First-principles data

| Compound | Symmetry | Method | Result |
|---|---|---|---|
| Ba2AuN | R-3m | HSE06 hybrid DFT | volume of the conventional unit cell (hexagonal axes) 343.3 Å³; number of atoms in the cell 12 |
| Ba3P2O2S6 | P-3m1 | r2SCAN+rVV10 | conventional cell volume (13 atoms) 314.1 Å³ |
| BaPb3F8 | Pm | PBE0 | cell volume V 204.4 Å³; number of formula units Z 1; volume per atom 17.03 Å³ |
| CaRu3As2 | P6/mmm | r2SCAN+rVV10 | unit cell volume 101.4 Å³; number of formula units Z 1 |
| W4Ag3 | Fmm2 | EAM (force field) | cell volume 471.4 Å³; number of atoms in the cell 28; volume per atom 16.84 Å³ |
| Sn5Ge4Si | R3m | DFT-LDA | cell volume V (hexagonal axes) 813.1 Å³; number of formula units Z 3 |
| LiMnAsO4 | I-4 | GGA-PBE | cell volume V 197.1 Å³; number of atoms in the cell 14 |
| CaAg6Ga2 | P4/mmm | r2SCAN meta-GGA | conventional cell volume 170.5 Å³; number of formula units Z 1; volume per atom 18.95 Å³ |